Simulation summary

When NbTiMo (space group I4mm) is calculated with DFT-PBE, the unit cell volume is 100.7 Å³, the number of formula units Z is 2 and the volume per atom is 16.79 Å³.

We ran DFT (r2SCAN) on Y3Mg3AgZn2 (space group P-62m) and found that its unit cell volume is 206.5 Å³, its number of atoms in the cell is 9 and its volume per atom is 22.94 Å³.

When RuZrNbN2 (space group R3m) is calculated with SG4, the unit cell volume (hexagonal axes) is 182.1 Å³, the number of formula units Z is 3 and the volume per atom is 12.14 Å³.

When Hg3Ga2Te5Br2 (space group C2) is calculated with r²SCAN+rVV10, the unit cell volume (Z = 2) is 809.3 Å³.

When W2Mn3B5 (space group Amm2) is calculated with DFT (r2SCAN), the unit cell volume is 376.8 Å³ and the number of atoms in the cell is 40.

When FrWCl7 (space group P-1) is calculated with DFT (r2SCAN), the unit cell volume (72 atoms) is 2171 Å³ and the volume per atom is 30.15 Å³.

We ran DFT (r2SCAN) on Ag5BiO5 (space group C2/m) and found that its unit cell volume (22 atoms) is 320.6 Å³.

We ran DFT-PBE on MoC (space group P6_3/mmc) and found that its unit cell volume (Z = 2) is 41.96 Å³.

We ran DFT (r2SCAN) on Zr2Cu3Zn (space group P6_3/mmc) and found that its unit cell volume is 185.0 Å³ and its number of formula units Z is 2.

We ran r²SCANh on chalcopyrite ZnSnAs2 and found that its unit cell volume is 402.7 Å³ and its number of atoms in the cell is 16.

We ran DFT-PBEsol on Ca4BiTe2Br (space group I4/mmm) and found that its unit cell volume is 497.3 Å³ and its number of atoms in the cell is 16.

When BaAu6Zn12 (space group R-3m) is calculated with DFT (r2SCAN), the unit cell volume (hexagonal axes) is 1031 Å³ and the number of formula units Z is 3.

When AlMo (space group C2/m) is calculated with HSEsol, the unit cell volume is 178.1 Å³, the number of formula units Z is 6 and the volume per atom is 14.84 Å³.

We ran PET-MAD-S 1.6+D3(BJ) (machine-learned potential) on Ca2In2S5 (space group P-3m1) and found that its unit cell volume (Z = 1) is 223.8 Å³ and its volume per atom is 24.86 Å³.

We ran LAK on CoFe (space group Pm-3m) and found that its unit cell volume is 24.13 Å³ and its number of atoms in the cell is 2.

We ran DFT-PBE on wurtzite CdTe (space group P6_3mc) and found that its unit cell volume is 145.1 Å³, its number of formula units Z is 2 and its volume per atom is 36.28 Å³.

When Zn3As2 (space group P4_2/nmc) is calculated with vdW-DF2, the unit cell volume (Z = 8) is 972.8 Å³.

We ran DFT (r2SCAN) on SrCaO2 (space group P4/mmm) and found that its unit cell volume is 62.36 Å³ and its number of formula units Z is 1.

When Cs2SiH6 (space group Fm-3m) is calculated with DFT (r2SCAN), the unit cell volume (36 atoms) is 619.4 Å³ and the volume per atom is 17.21 Å³.

We ran DFT-PBEsol on CsRbRuCl4Br2 (space group I-4m2) and found that its unit cell volume is 521.2 Å³ and its number of atoms in the cell is 18.

We ran r²SCAN+rVV10 on LiTl2SnI5 (space group Cmc21) and found that its unit cell volume (36 atoms) is 1334 Å³ and its volume per atom is 37.06 Å³.

We ran hybrid DFT (HSE06) on Al2GeTe (space group I-42d) and found that its unit cell volume is 428.8 Å³ and its number of formula units Z is 4.

We ran DFT (LDA) on xenotime YPO4 (space group I4_1/amd) and found that its unit cell volume is 276.1 Å³, its number of atoms in the cell is 24 and its volume per atom is 11.50 Å³.

When Tl2ReO3F3 (space group P3m1) is calculated with r²SCAN+rVV10, the unit cell volume (Z = 1) is 141.7 Å³.

When Li2PdAl (space group F-43m) is calculated with optPBE-vdW, the unit cell volume (Z = 4) is 228.7 Å³.

When Sc6SbO12 (space group R-3) is calculated with DFT (r2SCAN), the unit cell volume (hexagonal axes, 57 atoms) is 649.2 Å³.

When YCu (space group Pm-3m) is calculated with rVV10, the unit cell volume is 42.50 Å³ and the number of formula units Z is 1.

We ran SevenNet-0 (machine-learned potential) on HfZr4C2P3 (space group R-3m) and found that its unit cell volume (hexagonal axes) is 486.4 Å³ and its number of formula units Z is 3.

When In2NbPO8 (space group Amm2) is calculated with DFT-PBEsol, the unit cell volume (Z = 2) is 321.1 Å³.

We ran DFT-PBEsol on Fe3Pt4In (space group Pmmm) and found that its unit cell volume (Z = 1) is 115.0 Å³.

We ran DFT (r2SCAN) on MgMnFeAs2 (space group P-4m2) and found that its unit cell volume (5 atoms) is 103.9 Å³.

When LiMnGeF7 (space group Pnn2) is calculated with r²SCAN+rVV10, the unit cell volume is 454.4 Å³ and the number of formula units Z is 4.